compound & symmetry & functional & result \\
\hline
tetragonal InYSn2 & P4/mmm & DFT-PBEsol & unit cell volume (4 atoms) 98.58 Å³ \\
Ca3MoO6 & P21/c & DFT-r2SCAN & cell volume (Z = 2) 255.4 Å³ \\
face-centered cubic yttrium & - & DFT-PBEsol & conventional cell volume (4 atoms) 123.2 Å³ \\
hexagonal LiCoPd2 & P-6m2 & DFT-r2SCAN & cell volume V (Z = 1) 54.68 Å³ \\
MnPt4Ni3 & I4/mmm & PET-OMat-S (machine-learned potential) & volume of the conventional unit cell 217.1 Å³; number of atoms in the cell 16 \\
In4NP2As & Pm & PET-OMAD-S (machine-learned potential) & unit cell volume 185.6 Å³; number of formula units Z 1; volume per atom 23.20 Å³ \\
orthorhombic Ta2NiS6 & Cmc2_1 & r2SCAN+rVV10 & conventional cell volume 693.7 Å³; number of formula units Z 4; volume per atom 19.27 Å³ \\
orthorhombic PaVO5 & Pbcm & DFT-r2SCAN & unit-cell volume (Z = 4) 376.6 Å³ \\
orthorhombic TaNb5AsP5 & Imm2 & DFT-r2SCAN & conventional cell volume (24 atoms) 388.9 Å³ \\
monoclinic GeSiB5 & C2 & DFT-r2SCAN & unit-cell volume (28 atoms) 301.0 Å³; volume per atom 10.75 Å³ \\
trigonal Cu4Mn13Al11Te32 & P3m1 & r2SCAN+rVV10 & unit cell volume (60 atoms) 1763 Å³ \\
hexagonal LiVNCl & P-6m2 & PET-OMat-S (machine-learned potential) & unit cell volume (Z = 2) 96.84 Å³; volume per atom 12.11 Å³ \\